Computed values

betaI-lithium cobalt orthosilicate (210) (terminated by 2 Li over 2 O) was studied in r2SCAN+U, where its offset of occupied surface levels above the VB edge equals 0.30 eV, its unoccupied surface-state depth (Ec − Ess) equals 1.39 eV and its mean of the two principal surface stresses (tension positive) equals -0.1 N/m.

Na3HoCl6 (10-1) (#14) (terminated by Cl over Cl and Cl) was studied in r2SCAN+rVV10 (remark: 4f levels left out), where its offset of occupied surface levels above the VB edge equals 0.95 eV and its mean of the two principal surface stresses (tension positive) equals 0.3 N/m.

Within r2SCAN, Ba6SnNb4O18 (10-14) (#166) (terminated by BaO over Ba) is found to have an offset of occupied surface levels above the VB edge of 0.50 eV and a mean of the two principal surface stresses (tension positive) of 1.0 N/m.

caustic potash (001) (#14) (terminated by H over O) was studied in r2SCAN, where its offset of occupied surface levels above the VB edge equals 0.10 eV, its unoccupied surface-state depth (Ec − Ess) equals 0.71 eV and its mean of the two principal surface stresses (tension positive) equals 0.3 N/m.

Within r2SCAN+U, the (001) face of scheelite-type yttrium chromate(V) (terminated by 2 O over YCr) is found to have an offset of occupied surface levels above the VB edge of 0.29 eV and a mean of the two principal surface stresses (tension positive) of 1.6 N/m.

RbCrV2O7 (210) (#13) (terminated by 2 O over O) was studied in r2SCAN+U, where its offset of occupied surface levels above the VB edge equals 0.41 eV and its mean of the two principal surface stresses (tension positive) equals 0.7 N/m.

Mg2GaVN4 (010) (#31) (terminated by Mg2N2 over GaVN) was studied in r2SCAN, where its offset of occupied surface levels above the VB edge equals 0.20 eV and its mean of the two principal surface stresses (tension positive) equals -0.7 N/m.

The (210) face of lithium tetrafluoroantimonate(III) (#198) (terminated by F (out of SbF2) over Sb, F, SbF (out of SbF2) and Li) was studied in r2SCAN, where its offset of occupied surface levels above the VB edge equals 0.51 eV, its unoccupied surface-state depth (Ec − Ess) equals 0.36 eV and its mean of the two principal surface stresses (tension positive) equals 0.4 N/m.

Within r2SCAN, strontium metaniobate (20-1) (#12) (terminated by O over Nb) is found to have an offset of occupied surface levels above the VB edge of 0.61 eV and a mean of the two principal surface stresses (tension positive) of -0.6 N/m.

AlGeTe3 (10-11) (#162) (terminated by Te over Al) was studied in r2SCAN+rVV10, where its offset of occupied surface levels above the VB edge equals 0.18 eV and its mean of the two principal surface stresses (tension positive) equals 0.3 N/m.

Within r2SCAN, Al2MoO6 (100) (#136) (terminated by 3 O over Al2Mo) is found to have an offset of occupied surface levels above the VB edge of 0.57 eV and a mean of the two principal surface stresses (tension positive) of 0.4 N/m.

La3MnFeS7 (10-10) (#173) (terminated by S over S and La) was studied in r2SCAN, where its offset of occupied surface levels above the VB edge equals 0.28 eV and its mean of the two principal surface stresses (tension positive) equals 1.1 N/m.